When Zn₃CuPt₄La₂ [P-4m2] is calculated with r2SCAN meta-GGA, the formation energy relative to the convex hull is 40 meV/atom, the cohesive energy of the solid is 4.71 eV atom⁻¹, the density of states at the Fermi energy is 0.41 per eV per atom, the unrenormalised electronic heat capacity coefficient is 9.7 mJ/(mol K²), the crystal density is 11.58 g/cc and the ΔHf (incl. SOC) is -0.798 eV atom⁻¹.
We ran r2SCAN meta-GGA on YRuSn [P-62m] and found that its formation energy relative to the convex hull is 72 meV/atom, its cohesive energy of the solid is 5.11 eV atom⁻¹, its density of states at the Fermi energy is 0.64 per eV per atom, its unrenormalised electronic heat capacity coefficient is 4.53 mJ/(mol K²), its crystal density is 8.15 g/cc and its ΔHf (incl. SOC) is -0.551 eV atom⁻¹.
When In₂Rh [P4/mmm] is calculated with r2SCAN meta-GGA, the formation energy relative to the convex hull is 17 meV/atom, the cohesive energy of the solid is 3.84 eV atom⁻¹, the density of states at the Fermi energy is 0.46 per eV per atom, the unrenormalised electronic heat capacity coefficient is 3.21 mJ/(mol K²) and the crystal density is 8.72 g/cc.
When Cu₃RhSr₃ [C2/m] is calculated with r2SCAN meta-GGA, the formation energy relative to the convex hull is 69 meV/atom, the cohesive energy of the solid is 3.30 eV atom⁻¹, the density of states at the Fermi energy is 0.39 per eV per atom, the unrenormalised electronic heat capacity coefficient is 6.44 mJ/(mol K²) and the crystal density is 5.28 g/cc.